crystal  space group  case  method  result  experimental value
La6Ag3N2  I4/mmm  -  DFT-r2SCAN  energy above hull 81 meV/atom; cohesive energy 4.44 eV/atom; states at Fermi level 0.98 per eV per atom; unenhanced Sommerfeld coefficient 25.5 mJ/(mol K²); density 6.44 g/cm³  -
Sc8IrIn3  P63mc, hexagonal  -  DFT-r2SCAN  energy above hull 0.0 meV/atom; cohesive energy 4.47 eV/atom; states at Fermi level 0.21 per eV per atom; unenhanced Sommerfeld coefficient 5.9 mJ/(mol K²); density 5.52 g/cm³; formation energy with spin-orbit coupling -0.595 eV/atom  -
Rb6CaI8  R-3, rhombohedral  -  r²SCAN+rVV10  vibrational entropy (50 K) 219 J/(mol K); vibrational entropy (100 K) 435 J/(mol K); vibrational entropy (200 K) 681 J/(mol K); vibrational entropy (298 K) 828 J/(mol K); vibrational entropy (600 K) 1088 J/(mol K); vibrational entropy (1000 K) 1278 J/(mol K)  -
Hf3FeCo2  P-3m1  -  PBEsol+DMFT  electronic heat capacity coefficient γ 26.604 mJ/(mol K²)  -
GeRuS  Pmn21, orthorhombic  -  DFT-r2SCAN  vibrational entropy (50 K) 3.3 J/(mol K); vibrational entropy (100 K) 17.1 J/(mol K); vibrational entropy (200 K) 48.9 J/(mol K); vibrational entropy (298 K) 73.5 J/(mol K); vibrational entropy (600 K) 122.4 J/(mol K); vibrational entropy (1000 K) 159.9 J/(mol K)  -
Cr4Ru  I4/m, tetragonal  biaxial ε∥ = -2%, (100) plane  PBEsol+DMFT  electronic heat capacity coefficient γ 17.600 mJ/(mol K²)  -
CuAgSe3  C2  -  PBEsol+DMFT  electronic heat capacity coefficient γ 5.845 mJ/(mol K²)  -
ScRuN  Pmma, orthorhombic  -  a learned potential, harmonic, at constant volume, without any electrons' part, on a structure that the potential relaxed and DFT didn't  harmonic heat capacity at 298 K by a learned potential 60.0 J/(mol K)  -
VPt2S4Te2  C2/m, monoclinic  atomically thin sheet, 1 layer thick  PBEsol+DMFT  electronic heat capacity coefficient γ 70.749 mJ/(mol K²)  -
CaIn2Bi5  I4/mmm  -  r²SCAN+rVV10  energy above hull 119 meV/atom; cohesive energy 2.68 eV/atom; states at Fermi level 0.63 per eV per atom; unenhanced Sommerfeld coefficient 11.84 mJ/(mol K²); density 9.25 g/cm³; formation energy with spin-orbit coupling -0.164 eV/atom  -
Sc12Co6Sb  Im-3  -  DFT-r2SCAN  energy above hull 42 meV/atom; cohesive energy 4.46 eV/atom; states at Fermi level 0.50 per eV per atom; unenhanced Sommerfeld coefficient 22.4 mJ/(mol K²); density 4.65 g/cm³; formation energy with spin-orbit coupling -0.290 eV/atom  -
La2TiZnAs2O2  P-4m2, tetragonal  -  DFT-r2SCAN  energy above hull 94 meV/atom; cohesive energy 5.31 eV/atom; states at Fermi level 0.48 per eV per atom; unenhanced Sommerfeld coefficient 9.04 mJ/(mol K²); density 6.15 g/cm³  -
TaFe4Ni15  P4/mmm, tetragonal  -  DFT-r2SCAN  energy above hull 16 meV/atom; cohesive energy 4.98 eV/atom; states at Fermi level 0.56 per eV per atom; unenhanced Sommerfeld coefficient 26.6 mJ/(mol K²); density 9.61 g/cm³; formation energy with spin-orbit coupling -0.156 eV/atom  -
NiPdIn4  I4/mcm  -  DFT-r2SCAN  energy above hull 72 meV/atom; cohesive energy 3.34 eV/atom; states at Fermi level 0.43 per eV per atom; unenhanced Sommerfeld coefficient 6.12 mJ/(mol K²); density 8.79 g/cm³  -
tetradymite-type Sb2Te2Se  R-3m  -  r²SCAN+rVV10  vibrational entropy (50 K) 44.5 J/(mol K); vibrational entropy (100 K) 106.5 J/(mol K); vibrational entropy (200 K) 185.5 J/(mol K); vibrational entropy (298 K) 233.5 J/(mol K); vibrational entropy (600 K) 320.0 J/(mol K); vibrational entropy (1000 K) 383.5 J/(mol K)  -
WPd2  I4/mmm, tetragonal  -  PBEsol+DMFT  electronic heat capacity coefficient γ 4.173 mJ/(mol K²)  -
Ag3NbSe2Te2  Cmm2, orthorhombic  -  DFT-PBEsol  lowest optical phonon at the zone centre (negative if imaginary) 40.34 cm⁻¹; mean electronic relative permittivity 7.092; mean linear thermal expansion coefficient at 300 K 11.35 10⁻⁶/K; mean Grüneisen parameter at 300 K 0.641; heat capacity at constant pressure at 300 K 192.72 J/(mol K); entropy at 298.15 K 333.36 J/(mol K)  -
Zr4AgAuN2  Amm2, orthorhombic  -  DFT-r2SCAN  energy above hull 17 meV/atom; cohesive energy 6.02 eV/atom; states at Fermi level 0.29 per eV per atom; unenhanced Sommerfeld coefficient 5.52 mJ/(mol K²); density 8.99 g/cm³; formation energy with spin-orbit coupling -1.202 eV/atom  -
Sr2Pd7  R-3m  -  DFT-r2SCAN  energy above hull 0.0 meV/atom; cohesive energy 4.08 eV/atom; states at Fermi level 0.78 per eV per atom; unenhanced Sommerfeld coefficient 16.47 mJ/(mol K²); density 8.89 g/cm³  -
ZrCoAs  F-43m, cubic  -  DFT-r2SCAN  isochoric heat capacity (50 K) 11.4 J/(mol K); isochoric heat capacity (100 K) 39.3 J/(mol K); isochoric heat capacity (200 K) 62.4 J/(mol K); isochoric heat capacity (298 K) 69.0 J/(mol K); isochoric heat capacity (600 K) 73.2 J/(mol K); isochoric heat capacity (1000 K) 74.4 J/(mol K)  -
MgScIrCu  F-43m, cubic  -  DFT-r2SCAN  lowest optical phonon at the zone centre (negative if imaginary) 116.3 cm⁻¹; mean linear thermal expansion coefficient at 300 K 12.07 10⁻⁶/K; mean Grüneisen parameter at 300 K 1.833; heat capacity at constant pressure at 300 K 96.20 J/(mol K); entropy at 298.15 K 135.16 J/(mol K)  -
V2O5  Pnma, orthorhombic  -  r²SCAN+rVV10  vibrational entropy (50 K) 9.1 J/(mol K); vibrational entropy (100 K) 32.2 J/(mol K); vibrational entropy (200 K) 83.3 J/(mol K); vibrational entropy (298 K) 126.7 J/(mol K); vibrational entropy (600 K) 225.4 J/(mol K); vibrational entropy (1000 K) 308.7 J/(mol K)  V2O5 (Pmmn): standard entropy = 131 J/(mol K) (298 K)
ordered Hf0.5Ti1.5CS  P3m1, trigonal  -  DFT-r2SCAN  energy above hull 15 meV/atom; cohesive energy 6.62 eV/atom; states at Fermi level 0.20 per eV per atom; unenhanced Sommerfeld coefficient 1.92 mJ/(mol K²); density 6.51 g/cm³; formation energy with spin-orbit coupling -1.427 eV/atom  -
Sr2Al2O5  P-1, triclinic  -  PET-MAD, harmonic, on a structure that the potential relaxed and DFT didn't  ratio of the lowest phonon gap's upper edge to its lower (1 if there is no gap) by a learned potential 1.03; zero-point energy by a learned potential 70.8 meV per atom; vibrational entropy at 298 K by a learned potential 177.3 J/(mol K)  -
La3Fe2O10  C2/m, monoclinic  -  DFT-r2SCAN  energy above hull 41 meV/atom; cohesive energy 5.77 eV/atom; states at Fermi level 0.23 per eV per atom; unenhanced Sommerfeld coefficient 8.2 mJ/(mol K²); density 5.97 g/cm³  -
Sc3RhNi2Sn3  P-62m, hexagonal  -  PBEsol+DMFT  electronic heat capacity coefficient γ 9.216 mJ/(mol K²)  -
Lu5Pb3  P63/mcm, hexagonal  -  DFT-r2SCAN  energy above hull 0.0 meV/atom; cohesive energy 4.35 eV/atom; states at Fermi level 0.49 per eV per atom; unenhanced Sommerfeld coefficient 9.28 mJ/(mol K²); density 11.49 g/cm³; formation energy with spin-orbit coupling -0.603 eV/atom  -
Ca2C  P4/mmm, tetragonal  -  DFT-r2SCAN  energy above hull 87 meV/atom; cohesive energy 4.00 eV/atom; states at Fermi level 0.85 per eV per atom; unenhanced Sommerfeld coefficient 6.00 mJ/(mol K²); density 1.80 g/cm³  -
Ta3Co4Al  P4/mmm, tetragonal  -  PBEsol+DMFT  electronic heat capacity coefficient γ 19.104 mJ/(mol K²)  -
NdRh3Si2  Imma, orthorhombic  -  DFT-r2SCAN  energy above hull 0.0 meV/atom; states at Fermi level 0.16 per eV per atom; unenhanced Sommerfeld coefficient 2.28 mJ/(mol K²); density 8.73 g/cm³  -
VFe2Pt2  C2/m, monoclinic  +2% [010] uniaxial strain  PBEsol+DMFT  electronic heat capacity coefficient γ 53.20 mJ/(mol K²)  -
La2IrPt3Al4  P-4m2, tetragonal  -  DFT-r2SCAN  energy above hull 9 meV/atom; cohesive energy 5.79 eV/atom; states at Fermi level 0.69 per eV per atom; unenhanced Sommerfeld coefficient 16.3 mJ/(mol K²); density 10.04 g/cm³; formation energy with spin-orbit coupling -1.145 eV/atom  -